Simulation summary

compound, symmetry, theory, remark, result
MnCoSi2, P21, DFT (r2SCAN), -, net magnetic moment per formula unit 2.05 μB
Cu5SeS4, P-3m1, r2SCAN+rVV10, -, net moment 0.00 μB/formula unit
Co2MnGe, Fm-3m, LDA (VWN), -, net magnetic moment 5.00 μB/formula unit
MgInVCl6, P312, mBEEF, another spin order may be lower, total magnetic moment 2.00 μB per formula unit